Ga4B2As3Sb3 [P3m1] (+1.5% biaxial strain in the (0001) plane) was studied in B1WC, where its average volume per atom equals 22.6 Å3/atom.
Within r²SCAN, tetragonal Ga2CuPt6 [P42/mnm] is found to have an interband part of Im ε(ω) at a photon energy of 3 eV of 12 and an interband part of Im ε(ω) at a photon energy of 5 eV of 6.9.
Within r²SCAN+D3(BJ), rhombohedral Zr3S3Se2Te [R3] is found to have a wavenumber of the lowest-lying optical phonon at the Brillouin zone centre (negative if imaginary) of 68.74 cm^-1.
C9H11BBrF4FeO2Sb [P-1] was studied in r²SCAN+rVV10, where its EFG Vzz (Fe) equals 9.26 ×10²¹ V/m², its EFG asymmetry parameter η at the Fe site equals 0.28, its EFG Vzz (Sb) equals 51.1 ×10²¹ V/m², its EFG asymmetry parameter η at the Sb site equals 0.32, its magnitude of CQ(Sb) equals 671 MHz and its highest NQR transition frequency for Sb equals 197 MHz.
Within r²SCAN, cubic InRh6Y12 [Im-3] is found to have a ħω_p of 1.45 eV, a square root of the mean-square Fermi velocity of 1.68 ×10⁵ m/s and a ρ0 × λ of 43.0 ×10⁻¹⁶ Ω m².
Within r²SCAN+rVV10, orthorhombic CdBaSe2 (212) [Pnma] is found to have a surface IP of 4.76 eV.
Within r²SCAN+U, tetragonal SnMnO4 [I-4m2] is found to have a reflection dip wavelength λ_dip of 560 nm and a reflectance at the dip minimum of 14 %.
defect chalcopyrite Ga2ZnTe4 was studied in Boltzmann equation in the hybrid HSE06, where its κph anisotropy ratio (max/min, 300 K, HSE06-BTE) equals 1.23, its lattice contribution to the thermal conductivity at 300 K, minimized over direction (Boltzmann equation, HSE06 hybrid functional) equals 4.88 W m⁻¹ K⁻¹, its mean fractional phonon linewidth ⟨Γ/ω⟩ at T = 300 K from HSE06 equals 0.8 % and its average lattice thermal conductivity at 300 K from the Boltzmann transport equation (HSE06) equals 5.25 W m⁻¹ K⁻¹.